First-principles data

With HSE06, we obtain for Sr2CuTaO6 (strontium copper tantalum oxide) (space group #12) a volume of the conventional unit cell (Z = 4) of 485.6 Å³.
With r2SCAN+rVV10, we obtain for ZrHSeCl (space group #160) a volume of the conventional unit cell (hexagonal axes) of 216.2 Å³ and a number of atoms in the cell of 12.
With r2SCAN+rVV10, we obtain for FeIn2GaSe4 (iron indium gallium selenide) (space group #1) a volume of the conventional unit cell of 207.6 Å³ and a number of atoms in the cell of 8.
With PBEsol, we obtain for SnSiO4 (space group #65) a volume of the conventional unit cell of 119.5 Å³ and a number of formula units Z of 2.
Calculations on C6H10N2O4 (space group #72) with HSE06+D3 yield a volume of the conventional unit cell of 701.7 Å³, a number of formula units Z of 4 and a volume per atom of 7.973 Å³.
With PET-OMAD-S+D3(BJ) (machine-learned potential), we obtain for palmierite-type barium orthovanadate a volume of the conventional unit cell (hexagonal axes, Z = 3) of 589.8 Å³.
Calculations on Li2PbCdF8 (lithium lead cadmium fluoride) (space group #65) with r2SCAN yield a volume of the conventional unit cell of 308.6 Å³ and a number of atoms in the cell of 24.
With r2SCAN, we obtain for Ba2FeLi intermetallic (space group #160) a volume of the conventional unit cell (hexagonal axes, Z = 3) of 496.5 Å³.